Computed values

Task: estimate the HSE06+SOC result for IrSbS4 in C2/m.
Answer: σ/τ (undoped, best-conducting axis, 900 K) 0.00035 ×10¹⁸ per Ω m s, electrical conductivity divided by relaxation time (undoped, second-best conducting axis, 900 K) 0.00022 ×10¹⁸ per Ω m s and intrinsic conductivity per relaxation time σ/τ at 900 K along the least conductive axis 0.00011 ×10¹⁸ per Ω m s

Task: estimate the r2SCAN result for Mg2Zn3Te5 in I-4m2 (+1.5% uniaxial strain along [110]).
Answer: static dielectric constant 9.3

Task: estimate the r2SCAN result for VNpCa2O6 in P2_1/c.
Answer: E above hull 79 meV atom⁻¹, cohesive energy (E_coh) 6.21 eV/atom, crystallographic density Dx 6.11 g/cm³ and formation energy with SOC -3.198 eV/atom

Task: estimate the r²SCAN+rVV10 result for ThP (100) (Fm-3m)/RbF (100) (Fm-3m) (remark: this method failed a lab check: work of separation).
Answer: W_sep 0.75 J/m²

Task: estimate the r2SCAN result for Zn4Ag2Zr3 in P-3m1.
Answer: optical absorption per unit volume of a small spherical particle in water between 400 and 700 nm 14 μm²/μm³ and optical absorption per unit volume of a small spherical particle in water between 700 and 1350 nm 4.7 μm²/μm³

Q: What does r2SCAN give for Pb substituting for W (4-fold site) in La2W3O12 in C2/c (1 in 6)?
A: The a-axis lattice constant is 8.015 angstrom, the unit-cell edge length b is 11.85 angstrom, the c lattice constant is 11.63 angstrom, the mean distance between the dopant and its 4 nearest neighbours is 2.086 angstrom and the volumetric strain based on volume per atom is 1.557 %.

Task: estimate the HSEsol result for Be5Cd24GeSe30 in C2.
Answer: net magnetization 0.00 Bohr magnetons per atom

Task: estimate the r²SCAN+U result for CaLaCr2O6 in Pmn21.
Answer: average volume per atom 11.2 Å3/atom

Task: estimate the r²SCAN+rVV10 shifted to the HSE06 gap result for C16H11Cl4CsO6 in P-1.
Answer: absorption threshold for vertical transitions at α = 1 μm⁻¹ 4.67 eV, computed excess of the optical onset over the energy gap 0.17 eV, absorption threshold for vertical transitions at α = 10 μm⁻¹ 4.70 eV, direct optical absorption coefficient α at λ = 589 nm 0.00 per μm and theoretical maximum power conversion efficiency of a 0.5 μm thick solar cell from direct absorption 0.0 %

Q: What does r2SCAN give for CoPt on amorphous HfSiO4 (remark: a learned potential made the glass; this method failed a lab check: effective work function on HfO₂)?
A: The metal gate effective work function is 4.90 eV.

Q: What does HSE06 give for ZrSc3 in P-6m2?
A: The electronic density of states near the Fermi level (within about 0.2 eV) is 1.524 states/eV per atom and the mean carrier speed at the Fermi energy is 2.289 10⁵ m/s.

Task: estimate the r2SCAN result for Al3ZnTi4 in P4/mmm.
Answer: titanium 3d density of states at the Fermi energy per eV per titanium atom 0.92, zinc 3d density of states at the Fermi energy per eV per zinc atom 0.014 and aluminum 3p density of states at the Fermi energy per eV per aluminum atom 0.16

Q: What does r²SCAN+rVV10 give for CaF2 (110) (Fm-3m)/AlF3 (10-14) (R-3c)?
A: The W_sep is 1.35 J/m², the minimum interfacial distance is 1.77 angstrom and the interface dipole potential is -4.12 eV.

Q: What does r2SCAN give for InBi2O6 in P321?
A: The width of the hyperbolic region is 0.17 eV and the absorptive part ε2 of the interband dielectric function averaged from 800 to 2500 nm is 0.50.

Q: What does r²SCAN+rVV10 give for Nb5RhTe12 in C2/m?
A: The average volume per atom is 27.2 Å3/atom.

Q: What does MACE-MPA-0 (machine-learned potential) give for AlWTi in Fmm2?
A: The average volume per atom is 16.0 Å3/atom.

Task: estimate the r²SCAN+D3(BJ) result for a sheet of HfSn2S6 in P-31m (2 layers).
Answer: energy of cleavage 0.30 J/m²

Q: What does LDA+U give for VNbNaScO7 in P1 (remark: doubtful: it includes the strain energy of another functional's geometry)?
A: The ΔE_mix vs. C2 ScNaV2O7 and C2 ScNaNb2O7 is 3.411 meV atom⁻¹.

Q: What does PBE0 give for Sc2InN3 in P-3m1 (-1.2% biaxial strain in the (0001) plane)?
A: The computed Eg (direct) is 3.960 eV.

Task: estimate the r²SCAN with HSE06 band edges result for an antimony atom occupying a germanium lattice site in Mg2GeSiN4 in Pmn2_1.
Answer: ZPL energy for hole capture by the 0 charge state 2.89 eV, lattice reorganization energy λ (h⁺ capture, initial q = 0) 1.23 eV, average phonon energy for hole capture in charge state 0 67 meV, lower limit of the Huang-Rhys parameter for hole capture at q = 0 18.4, classical activation energy for non-radiative capture of a hole by the defect with charge 0 0.56 eV and free-to-bound emission peak (radiative hole capture, initial q = 0) 1.66 eV

Q: What does r2SCAN give for Sn4La10O3 in I4/mmm?
A: The wavelength of the reflectance dip is 490 nm and the minimum reflectance of the dip is 40 %.

Task: estimate the HSE06+SOC result for mobile electrons in SnTiMg2O6 in R3.
Answer: Seebeck coefficient at 300 K and a carrier concentration of 1e+18 cm⁻³ -640 μV K⁻¹, Seebeck coefficient at 300 K and a carrier concentration of 1e+19 cm⁻³ -443 μV K⁻¹, Seebeck coefficient at 300 K and a carrier concentration of 1e+20 cm⁻³ -250 μV K⁻¹ and Seebeck coefficient at 300 K and a carrier concentration of 1e+21 cm⁻³ -93 μV K⁻¹

Task: estimate the HSE06 result for AlGa2InSb4 in I-4.
Answer: computed Eg (direct) 0.974 eV and hole effective mass (harmonic mean over directions) 0.117 m_0

Task: estimate the r²SCAN+rVV10 result for PuTh2Tl3Te6 in C2/m.
Answer: DOS at the Fermi level 0.43 per eV per atom

Task: estimate the r²SCAN+U shifted to the HSE06 gap result for Tutton salt Tl2Ni(SeO4)2·6H2O.
Answer: absorption threshold for vertical transitions at α = 1 μm⁻¹ 5.53 eV, computed excess of the optical onset over the energy gap 0.21 eV, absorption threshold for vertical transitions at α = 10 μm⁻¹ 5.78 eV, direct optical absorption coefficient α at λ = 589 nm 0.00 per μm and theoretical maximum power conversion efficiency of a 0.5 μm thick solar cell from direct absorption 0.0 %

Task: estimate the r2SCAN result for ScRuAl2 in P21/m.
Answer: stiffness coefficient c11 224 GPa, stiffness coefficient c12 103 GPa, stiffness coefficient c13 71.2 GPa, stiffness coefficient c22 135 GPa, stiffness coefficient c23 92.2 GPa and stiffness coefficient c33 199 GPa

Q: What does r2SCAN give for NpPO4F in P2_1/c?
A: The Pugh ratio (K/G) is 2.54, the speed of sound (longitudinal) is 5.42 km/s, the vt is 2.75 km/s, the average sound speed v_avg is 3.09 km/s, the Debye characteristic temperature is 385 K and the theoretical minimum κL is 1.1 W/m-K.

Task: estimate the r2SCAN result for Pd3ZnSb in P21/m.
Answer: perceptual lightness L* 77, CIE 1976 a* coordinate 3, colour coordinate b* 5 and colour coordinate C* (CIELAB) 5

Task: estimate the r2SCAN result for La6In2O in Fm-3m.
Answer: principal EFG component Vzz at the La site -5.42 ×10²¹ V/m², abs(CQ) for La 27.0 MHz and highest NQR transition frequency for La 5.79 MHz

Task: estimate the r²SCAN+SOC result for mobile electrons in AlCuGeS4 in I-4.
Answer: Seebeck coefficient at 900 K and a carrier concentration of 1e+18 cm⁻³ -693 μV K⁻¹, Seebeck coefficient at 900 K and a carrier concentration of 1e+19 cm⁻³ -496 μV K⁻¹, Seebeck coefficient at 900 K and a carrier concentration of 1e+20 cm⁻³ -305 μV K⁻¹ and Seebeck coefficient at 900 K and a carrier concentration of 1e+21 cm⁻³ -146 μV K⁻¹

Task: estimate the r²SCAN+rVV10 result for R-3c Al2O3(01-12) on Cmcm InI(001).
Answer: W_sep 0.536 J/m², minimum interfacial distance 2.38 angstrom and interface dipole potential -0.0966 eV

Task: estimate the r²SCAN+SOC result for Pd6Ge2S(10-10) in P-62m (12.0 Å film).
Answer: electronic density of states near the Fermi level (within about 0.2 eV) 0.417 states/eV per atom